Q: What does r2SCAN give for Cs2NiAs2 in Cmcm?
A: The unit cell volume is 647.4 Å³ and the number of atoms in the cell is 20.

Q: What does r2SCAN give for Mn11RhSe12 in C2/m?
A: The unit cell volume (48 atoms) is 936.0 Å³.